Ga7Se10 in No. 5 was studied in derived from HSE06, and from the study of doping limits (r²SCAN+rVV10, against HSE06's band edges), where its energy difference between the n-type and p-type doping limits equals 1.40 eV.